Calculated properties

| Compound | Symmetry | Theory | Remark | Total spin moment [μB/formula unit] |
|---|---|---|---|---|
| Rb2NaAuO2 | I4/mmm | r²SCAN | - | 0.00 |
| Nb7TaSn8O28 | Cm, #8 | r2SCANh | - | 0.00 |
| PbCoRh2 | I4/mmm, #139 | LDA | another spin order may be lower | 2.12 |
| Al2MgSe4 | R-3m, #166 | HSE06+D3 | - | 0.00 |
| LaLi2Ge2 | I4/mmm, #139 | r²SCAN | - | 0.00 |
| La3AsS3 | C2 | r2SCAN+rVV10 | - | 0.00 |
| Ba2Cr3As2O2 | I4/mmm | r²SCAN | - | 0.00 |
| Sc5GeSe5 | C2/m, #12 | r²SCAN | - | 0.00 |
| forsterite (Mg2SiO4) | Pnma | HSE06 | - | 0.00 |
| Al2PrN3 | Cmc2_1, #36 | r²SCAN | 4f moments left out | 0.00 |
| NiBaO2 | Fdd2, #43 | r²SCAN | - | 0.00 |
| GaSi3N5 | Cm, #8 | r²SCAN | - | 0.00 |
| GaSrBa2O | P4/mmm, #123 | r2SCAN+rVV10 | - | 0.00 |
| Sn4CoMn | I422, #97 | WC | other calculations of this phase find no net moment | 2.69 |
| Ni5Fe | P2/m, #10 | r²SCAN | another spin order may be lower | 6.61 |
| cubic CsSrCl3 | Pm-3m | r2SCAN+rVV10 | - | 0.00 |
| Mo5Cs3S10Br3 | Pmn2_1, #31 | r2SCAN+rVV10 | - | 0.00 |
| GaZnDy | Pnma, #62 | r²SCAN | 4f moments left out | 0.10 |
| Pb2Rb2Si4O11 | C2, #5 | r²SCAN | - | 0.00 |
| CoLa6Cl10 | P-1, #2 | r2SCAN+rVV10 | - | 0.00 |
| CoSc2 | P6_222, #180 | PBEsol | - | 0.00 |
| Mn3Ru3Sn2 | P4mm | PBEsol | another spin order may be lower | 8.40 |
| BeGdRbTe3 | Cmcm, #63 | r2SCAN+rVV10 | - | 0.00 |
| Al2Cd3Si3O12 garnet | - | r²SCAN | - | 0.00 |